DFT results

LDA predicts that ordered BiI1.5Cl1.5 (Fdd2, #43) has a cell volume V of 2264 Å³, a number of atoms in the cell of 64 and a volume per atom of 35.37 Å³.
LDA predicts that SrSn (Cmcm, #63) has a volume of the conventional unit cell of 259.1 Å³ and a number of atoms in the cell of 8.
TM predicts that SnSTe (F-43m, #216) has a unit cell volume (48 atoms) of 1341 Å³.
r2SCAN+rVV10 predicts that YOsI (P-3m1, #164) has a conventional cell volume of 174.2 Å³, a number of atoms in the cell of 6 and a volume per atom of 29.04 Å³.
r²SCAN gives Zr2PtNiSi4 (Pm) a unit-cell volume (8 atoms) of 127.0 Å³ and a volume per atom of 15.87 Å³.
r²SCAN predicts that Ti6IrN4 (Cmcm) has a cell volume of 497.2 Å³, a number of atoms in the cell of 44 and a volume per atom of 11.30 Å³.
OFR2 gives Y6Sb3TeSe2 (C2/m, #12) a unit-cell volume of 647.6 Å³ and a number of atoms in the cell of 24.
GGA-PBEsol gives Pd2Cd5In (P3m1) a cell volume of 155.4 Å³, a number of formula units Z of 1 and a volume per atom of 19.42 Å³.
vdW-DF2 predicts that CdHg2Zn2Te5 (R3m, #160) has a unit cell volume (hexagonal axes) of 1116 Å³ and a number of formula units Z of 3.
r2SCAN+rVV10 predicts that Mg3Al2Sb2 (R-3m, #166) has a cell volume V (hexagonal axes, Z = 3) of 486.4 Å³.
r²SCAN predicts that Si31O60(AsO4) (C2) has a unit cell volume of 2757 Å³, a number of atoms in the cell of 192 and a volume per atom of 14.36 Å³.
GGA-PBEsol gives Cu3AgGa5 (I-4m2, #119) a unit cell volume of 287.9 Å³ and a number of atoms in the cell of 18.
HSE06 predicts that Rb2BaAs2 (P63/mmc, #194) has a cell volume of 415.5 Å³ and a number of atoms in the cell of 10.
vdW-DF3-opt2 gives SiGeS2 (Cm) a volume of the conventional unit cell of 182.7 Å³ and a number of formula units Z of 2.
r2SCAN+rVV10 gives GaAlS3 (C2/m) a unit cell volume (20 atoms) of 424.4 Å³.
r2SCANh predicts that Li5Sc4TaIr4ZnSn5 (I-4) has a unit cell volume (40 atoms) of 662.8 Å³.